When Rb2TeF6 [I4/m] is calculated with r2SCAN, the average volume per atom is 20.7 Å3/atom.